As2 Ba1 Pd2 in P4/mmm, no. 123, $\mathrm{V_{Pd}}$[0], Pd-rich / DFT-r2SCAN / defect formation energy 0.86 eV
hexagonal La2O2S in P-3m1, neutral O vacancy, O-rich / DFT-r2SCAN / defect formation energy 6.65 eV
Ca9 O2 Sn3 in P$\bar{3}$m1, no. 164, $\mathrm{V_{Ca}}$[0] (14-fold site), 28-atom cell, from the pure elements / r2SCAN+D3(BJ)-ATM (remark: doubtful: it includes the strain energy of another functional's geometry) / defect formation energy 1.86 eV
apatite-type Sr$_{10}$(PO$_{4}$)$_{6}$S, $\mathrm{V_{Sr}}$[0], site 2d at 1/3 2/3 0.52, Sr-rich / DFT-r2SCAN / defect formation energy 8.18 eV
Bi1 Mo1 O4 in Pnc2, no. 30, $\mathrm{Bi_{Mo}}$[0], 24-atom cell, from the pure elements / r2SCAN+rVV10 / defect formation energy 1.88 eV
Ag1 Br3 Cl1 Rb2 in Amm2, no. 38, $\mathrm{V_{Rb}}$[0], 28-atom cell, from the pure elements / PET-MAD-S 1.6 (machine-learned potential) / defect formation energy 4.34 eV
Ir1 V11 in C2/m, no. 12, $\mathrm{Vac_{V}}$[0] (site 1 of 5), 24-atom cell, V-rich / r2SCAN+SOC (remark: doubtful: it includes the strain energy of another functional's geometry) / defect formation energy 2.72 eV
Ge3 S2 Se2 Sn1 in Cm, no. 8, $\mathrm{Li_{i}}$[0], 32-atom cell, from the pure elements / MACE-MPA-0 (machine-learned potential) (remark: doubtful: it includes the strain energy of another functional's geometry) / defect formation energy -0.88 eV